First-principles data

Y8CAs4S3 (R-3m); r2SCAN meta-GGA; enthalpy of formation -1.84 eV atom⁻¹
PbMnO$_4$B (Pnma); r²SCAN+U; bulk-to-shear modulus ratio 2.06; v$_l$ 4.09 km s⁻¹; shear sound velocity 2.22 km s⁻¹; Debye sound velocity v$_D$ 2.48 km s⁻¹; Debye temp. 318 K; minimum phonon thermal conductivity 0.88 W m-1 K-1